Simulation summary

According to r2SCAN meta-GGA, MoZrN<sub>2</sub> [P6<sub>3</sub>/mmc] has a volume of the conventional unit cell (8 atoms) of 87.20 Å³ and a volume per atom of 10.90 Å³.
At the SCAN level, galena (lead(II) sulfide) shows a volume of the conventional unit cell (8 atoms) of 211.2 Å³.
At the r2SCAN+D3(BJ) level, selenium(IV) oxide (SeO<sub>2</sub>) [P4<sub>1</sub>2<sub>1</sub>2] shows a volume of the conventional unit cell of 166.3 Å³ and a number of formula units Z of 4.
According to PET-MAD-S 1.6 (machine-learned potential), ordered Hf<sub>0.5</sub>Ti<sub>0.5</sub>Ge [Cmmm] has a volume of the conventional unit cell of 137.1 Å³ and a number of atoms in the cell of 8.
According to SevenNet-0 (machine-learned potential), C14 Laves phase Ru<sub>2</sub>Zr has a volume of the conventional unit cell of 201.0 Å³, a number of atoms in the cell of 12 and a volume per atom of 16.75 Å³.
According to r2SCAN+rVV10, NiGeSe [P2<sub>1</sub>3] has a volume of the conventional unit cell (12 atoms) of 193.1 Å³.
According to revPBE, fcc platinum has a volume of the conventional unit cell of 63.19 Å³ and a number of atoms in the cell of 4.
According to DFT (PBEsol), SnIn<sub>3</sub>Ag<sub>8</sub> [Imm2] has a volume of the conventional unit cell (24 atoms) of 444.2 Å³ and a volume per atom of 18.51 Å³.